Q: What does r2SCAN give for Zn3FeCr8Se16 [R3m]?
A: The VBM offset between the two spin channels is 0.41 eV and the opposite-spin CBM relative to the overall CBM is 0.09 eV.